BaOs2P2 [No. 139] by r2SCAN → net magnetic moment per formula unit 0.00 μB
SrO3 [No. 41] by r²SCANh → net magnetic moment per formula unit 0.00 μB
Y2Ti3MoO12 [No. 14] by r2SCAN → net magnetic moment per formula unit 0.00 μB
Gd3Sc3TeO12 [No. 146] by PBEsol+U (remark: another spin order may be lower) → net magnetic moment per formula unit 21.00 μB
L10 PdFe [P4/mmm] by vdW-DF2 → net magnetic moment per formula unit 3.21 μB
La3Pt3PbBi3 [No. 161] by r2SCAN → net magnetic moment per formula unit 0.00 μB
KAlF4 [P4/mmm] by r2SCAN → net magnetic moment per formula unit 0.00 μB
PbCdI3 [No. 164] by r²SCAN+rVV10 → net magnetic moment per formula unit 0.00 μB
Sm2MgSiO6 [No. 148] by r2SCAN (remark: 4f moments left out) → net magnetic moment per formula unit 0.00 μB
TiTaO4 [No. 113] by r2SCAN (remark: other calculations of this phase find no net moment) → net magnetic moment per formula unit 1.00 μB
SrRh2O6 [No. 162] by r²SCAN+D3(BJ)-ATM (remark: other calculations of this phase find no net moment) → net magnetic moment per formula unit 3.99 μB
LiMgInTeO6 [R3] by HSE06 → net magnetic moment per formula unit 0.00 μB
Ta4FeGe [No. 124] by r2SCAN → net magnetic moment per formula unit 0.00 μB
Na3WCl6 [P-31c] by r2SCAN → net magnetic moment per formula unit 0.00 μB
LaYCu4O8 [No. 82] by PBEsol (remark: another spin order may be lower) → net magnetic moment per formula unit 1.64 μB
Na3Fe5O8 [P-4] by r²SCAN+U → net magnetic moment per formula unit 3.00 μB